Within r2SCAN+rVV10, CuSb2Xe4F20 (space group I-4) is found to have a volume of 17.6 Å³ per atom. Within r²SCAN, TaRuGe (space group #187) is found to have a shear modulus of 93.9 GPa, a Young's modulus of 249 GPa, a Poisson ratio of 0.32, a density of 12.9 g/cm³, a hydrostatic bulk modulus of 235 GPa and a universal anisotropy index of 0.74. Within r²SCAN, NbPd5Pt6 (space group Immm) is found to have an interband ε2 (0.5 eV) of 148, an interband ε2 (0.75 eV) of 93, an interband ε2 (1 eV) of 63, an interband ε2 (1.25 eV) of 46, an interband ε2 (1.5 eV) of 42 and an interband ε2 (2 eV) of 30. Within PET-OMAD-S (machine-learned potential), MgCdZnS3 (space group #160) is found to have a lowest optical phonon at the zone centre (negative if imaginary) of 44.17 cm⁻¹, a mean lattice thermal conductivity at 300 K of 8.319 W/(m K), a lattice thermal conductivity across the c axis at 300 K of 9.551 W/(m K), a lattice thermal conductivity along the c axis at 300 K of 5.854 W/(m K) and a mean lattice thermal conductivity at 300 K with a single isotope of each element of 8.614 W/(m K). MnAl6 (space group #63) (uniaxial strain ε = -0.8% along [010]) was studied in PBEsol, where its density of states within about 0.4 eV of the Fermi level equals 0.333 states/eV per atom, its energy relative to the unstrained cell equals 0.537 meV/atom and its uniaxial stress, positive in tension equals -1.451 GPa. H_i in BaBi2O6 (space group #162) (equilibrated with the crystal's decomposition phases) was studied in r2SCAN with HSE06 band edges (remark: further charges may be stable), where its formation energy with Fermi level at valence band top (charge +1) equals -1.83 eV. Cu5I2O12 (space group C2/m) was studied in r2SCAN+U (remark: the magnetic order is undecided), where its magnetic moment equals 0.00 μB per atom. Within r2SCAN+rVV10, the C7H9Cl4Hg2NO(100) surface (space group #2) (outermost layer H, subsurface Cl, O, H, Cl, C, H and HgC3H3) is found to have a filled surface states above valence top of 0.18 eV and a tensile surface stress averaged over directions of 0.1 N/m. CeTiSbO6 (space group #149) was studied in r2SCAN+U, where its magnetic moment equals 0.11 μB per atom. Within r²SCAN, YNb2Fe9 (space group R-3m) is found to have a volume of 14.0 Å³ per atom. Within LDA, LaSmN2 (space group P4/mmm) is found to have a magnetic moment of 1.26 μB per atom. Within HSE06, the GaSb(100)/ZnSnSb2(100) interface, fit 3 (remark: not checked against measurements) is found to have a valence offset (film less substrate) of -0.12 eV and a conduction offset (film less substrate) of 0.17 eV.